{"compound": "Bi5PtSr8", "space_group": "I-4", "method": "r2SCAN+rVV10", "strontium 4d density of states at the Fermi energy per eV per strontium atom": 0.25, "platinum 5d density of states at the Fermi energy per eV per platinum atom": 0.13, "bismuth 6s density of states at the Fermi energy per eV per bismuth atom": 0.005, "bismuth 6p density of states at the Fermi energy per eV per bismuth atom": 1.16}
{"compound": "PtFe2", "space_group": "C2/m", "method": "r2SCAN", "iron 3d density of states at the Fermi energy per eV per iron atom": 0.65, "platinum 5d density of states at the Fermi energy per eV per platinum atom": 0.35}
{"compound": "GaPd4Y5", "space_group": "P4/mmm", "method": "r2SCAN", "yttrium 4d density of states at the Fermi energy per eV per yttrium atom": 0.65, "palladium 4d density of states at the Fermi energy per eV per palladium atom": 0.17, "gallium 4s density of states at the Fermi energy per eV per gallium atom": 0.024, "gallium 4p density of states at the Fermi energy per eV per gallium atom": 0.28}
{"compound": "Hf10CuSb5", "space_group": "I422", "method": "r2SCAN", "hafnium 5d density of states at the Fermi energy per eV per hafnium atom": 0.65, "copper 3d density of states at the Fermi energy per eV per copper atom": 0.12, "antimony 5s density of states at the Fermi energy per eV per antimony atom": 0.010, "antimony 5p density of states at the Fermi energy per eV per antimony atom": 0.079}
{"compound": "Al3Ag7", "space_group": "Pm", "method": "r2SCAN", "silver 4d density of states at the Fermi energy per eV per silver atom": 0.048, "aluminum 3p density of states at the Fermi energy per eV per aluminum atom": 0.36}
{"compound": "YScPdAg", "space_group": "P4mm", "method": "r2SCAN", "yttrium 4d density of states at the Fermi energy per eV per yttrium atom": 0.94, "scandium 3d density of states at the Fermi energy per eV per scandium atom": 0.94, "palladium 4d density of states at the Fermi energy per eV per palladium atom": 0.21, "silver 4d density of states at the Fermi energy per eV per silver atom": 0.077}
{"compound": "TaVAl", "space_group": "Imma", "method": "r2SCAN", "tantalum 5d density of states at the Fermi energy per eV per tantalum atom": 0.78, "vanadium 3d density of states at the Fermi energy per eV per vanadium atom": 0.83, "aluminum 3p density of states at the Fermi energy per eV per aluminum atom": 0.14}
{"compound": "Bi4Au3PdSr2", "space_group": "P-4m2", "method": "r2SCAN+rVV10", "strontium 4d density of states at the Fermi energy per eV per strontium atom": 0.24, "palladium 4d density of states at the Fermi energy per eV per palladium atom": 0.29, "gold 5d density of states at the Fermi energy per eV per gold atom": 0.084, "bismuth 6s density of states at the Fermi energy per eV per bismuth atom": 0.018, "bismuth 6p density of states at the Fermi energy per eV per bismuth atom": 0.42}
{"compound": "AuFe2Zr6", "space_group": "Immm", "method": "r2SCAN", "zirconium 4d density of states at the Fermi energy per eV per zirconium atom": 0.77, "iron 3d density of states at the Fermi energy per eV per iron atom": 0.63, "gold 5d density of states at the Fermi energy per eV per gold atom": 0.10}
{"compound": "Al5PdCoSr", "space_group": "Imm2", "method": "r2SCAN", "strontium 4d density of states at the Fermi energy per eV per strontium atom": 0.37, "cobalt 3d density of states at the Fermi energy per eV per cobalt atom": 1.10, "palladium 4d density of states at the Fermi energy per eV per palladium atom": 0.15, "aluminum 3p density of states at the Fermi energy per eV per aluminum atom": 0.34}
{"compound": "Y4ScTe5", "space_group": "I4/m", "method": "r2SCAN+rVV10", "yttrium 4d density of states at the Fermi energy per eV per yttrium atom": 0.94, "scandium 3d density of states at the Fermi energy per eV per scandium atom": 1.36, "tellurium 5s density of states at the Fermi energy per eV per tellurium atom": 0.009, "tellurium 5p density of states at the Fermi energy per eV per tellurium atom": 0.083}
{"compound": "Ga2AgSe4", "space_group": "I-4", "method": "r2SCAN+rVV10", "silver 4d density of states at the Fermi energy per eV per silver atom": 0.65, "gallium 4s density of states at the Fermi energy per eV per gallium atom": 0.009, "gallium 4p density of states at the Fermi energy per eV per gallium atom": 0.053, "selenium 4p density of states at the Fermi energy per eV per selenium atom": 1.08}